Simulation summary

ScNbCo₂Bi₂ (#31), CB electrons by HSE06 + SOC → Seebeck coefficient at 900 K (doping 1e+18 per cm³) -498 μV/K, Seebeck coefficient at 900 K (doping 1e+19 per cm³) -550 μV/K, Seebeck coefficient at 900 K (doping 1e+20 per cm³) -356 μV/K, Seebeck coefficient at 900 K (doping 1e+21 per cm³) -166 μV/K
beta-cadmium monouranate, p-type carriers by r2SCAN + SOC (remark: The holes are so heavy that they may hop rather than move in bands, which the calculation assumes) → Seebeck coefficient at 900 K (doping 1e+18 per cm³) 845 μV/K, Seebeck coefficient at 900 K (doping 1e+19 per cm³) 647 μV/K, Seebeck coefficient at 900 K (doping 1e+20 per cm³) 448 μV/K, Seebeck coefficient at 900 K (doping 1e+21 per cm³) 249 μV/K